First-principles data

Compound  Symmetry  Method  Result
Sc5Ga5Al2  C2/m  r2SCAN  shear modulus 54.5 GPa; Young's modulus 134 GPa; Poisson ratio 0.23; density 4.68 g/cm³; hydrostatic bulk modulus 81.4 GPa; universal anisotropy index 1.2
Zr2B  #166  r2SCAN  shear modulus 65 GPa; Young's modulus 166 GPa
Sr2MgHfS5  #36  r2SCAN  shear modulus 25.8 GPa; Young's modulus 63.9 GPa; Poisson ratio 0.24; density 4.20 g/cm³; hydrostatic bulk modulus 39.3 GPa; universal anisotropy index 0.70
SiAs4O12  Cmmm  r2SCAN  shear modulus 113.9 GPa; Young's modulus 287 GPa
C6H2N2S2  P-1  r2SCAN+rVV10  shear modulus 7.0 GPa; Young's modulus 18.0 GPa; Poisson ratio 0.30; density 1.72 g/cm³; hydrostatic bulk modulus 13.6 GPa; universal anisotropy index 3.9
CaC2S2O6F6  R-3  r2SCAN+rVV10  shear modulus 6 GPa; Young's modulus 15 GPa
V3Tc2Al  #65  r2SCAN  shear modulus 96 GPa; Young's modulus 249 GPa
HgGaAlSiAs4  I-4  r2SCAN+rVV10  shear modulus 41 GPa; Young's modulus 104 GPa
Ca2TaWO6  P21/c  r2SCAN  shear modulus 82 GPa; Young's modulus 213 GPa
Zn3BeS4  #160  r2SCAN+rVV10  shear modulus 39 GPa; Young's modulus 102 GPa
La2YScO6  #14  r2SCAN  shear modulus 72.8 GPa; Young's modulus 189 GPa; Poisson ratio 0.30; density 5.90 g/cm³; hydrostatic bulk modulus 155 GPa; universal anisotropy index 0.10
Zr2V2C3  #12  r2SCAN  shear modulus 135 GPa; Young's modulus 333 GPa; Poisson ratio 0.23; density 6.12 g/cm³; hydrostatic bulk modulus 207 GPa; universal anisotropy index 0.50
BaSr7  #225  r2SCAN  shear modulus 6.5 GPa; Young's modulus 16.5 GPa; Poisson ratio 0.26; density 2.66 g/cm³; hydrostatic bulk modulus 11.5 GPa; universal anisotropy index 3.7
MgRu3Si2  P4/mmm  r2SCAN  shear modulus 102 GPa; Young's modulus 262 GPa; Poisson ratio 0.28; density 8.06 g/cm³; hydrostatic bulk modulus 196 GPa; universal anisotropy index 0.09
Mg2HfS4  #91  r2SCAN  shear modulus 28.3 GPa; Young's modulus 75.2 GPa; Poisson ratio 0.33; density 3.93 g/cm³; hydrostatic bulk modulus 72.5 GPa; universal anisotropy index 0.95
TlDyP2Se6  #4  r2SCAN+rVV10  shear modulus 15.7 GPa; Young's modulus 40.1 GPa; Poisson ratio 0.27; density 5.81 g/cm³; hydrostatic bulk modulus 28.9 GPa; universal anisotropy index 0.55
Ti3Zn2Al2  Cmmm  PBEsol  shear modulus 73 GPa; Young's modulus 183 GPa
orthorhombic lanthanum ytterbium oxide  #62  r2SCAN  shear modulus 68.8 GPa; Young's modulus 179 GPa; Poisson ratio 0.30; density 8.10 g/cm³; hydrostatic bulk modulus 150 GPa; universal anisotropy index 0.07
CuBS2  Pmc21  r2SCAN  shear modulus 67 GPa
MnCoGa  #164  r2SCAN  shear modulus 65 GPa; Young's modulus 167 GPa
MgGe2  R-3m  r2SCAN  shear modulus 32.0 GPa; Young's modulus 81.4 GPa; Poisson ratio 0.27; density 4.53 g/cm³; hydrostatic bulk modulus 59.1 GPa; universal anisotropy index 0.39
CaPtGe2  #63  r2SCAN  shear modulus 39.3 GPa; Young's modulus 104 GPa; Poisson ratio 0.32; density 8.02 g/cm³; hydrostatic bulk modulus 97.6 GPa; universal anisotropy index 1.9
Zr9O2N4  #12  r2SCAN  shear modulus 92 GPa; Young's modulus 238 GPa
ScMgNiGa2Al10  #99  PBEsol  shear modulus 53 GPa; Young's modulus 131 GPa